r2SCAN predicts that Y2ScPt6Pd3 (C2/m, #12) (-1.5% biaxial strain in the (010) plane) has a longest Y–neighbour distance in the first coordination sphere of 2.895 Å and a lattice strain perpendicular to the (010) planes of 1.393 %.